Computed values

Calculations on Ce2PmSmN4 in P2/m with r²SCAN yield an energy above hull (E_hull) of 0.0 meV/atom, a DOS at EF of 0.52 per eV per atom, a bare Sommerfeld coefficient of 9.76 mJ/(mol K²), a mass density of 8.04 g/cm³ and a total magnetic moment without the 4f contributions of Pm and Sm of 0.00 μB per formula unit. Calculations on a (11-20) film of PtAu3 (slab thickness ca. 7 Å, Miller indices {110} in the underlying cubic lattice, Pd substitution at the outermost Au positions) with PBEsol+DMFT yield a Sommerfeld coefficient γ of 9.100 mJ/(mol K²). Calculations on L12 FePd3 with r²SCAN, harmonic yield an upper-to-lower edge frequency ratio of the lowest phonon band gap (r2SCAN, 1 if no gap) of 1, a zero-point energy (r2SCAN) of 27.5 meV/atom and a vib. entropy (298 K, r2SCAN) of 142.4 J/(mol K). With r²SCAN, we obtain for BaCa2F6 in C2/m a heat capacity at constant volume (50 K) of 52.2 J/(mol K), a heat capacity at constant volume (100 K) of 112.5 J/(mol K), a heat capacity at constant volume (200 K) of 177.3 J/(mol K), a heat capacity at constant volume (298 K) of 200.7 J/(mol K), a heat capacity at constant volume (600 K) of 217.8 J/(mol K) and a heat capacity at constant volume (1000 K) of 222.3 J/(mol K).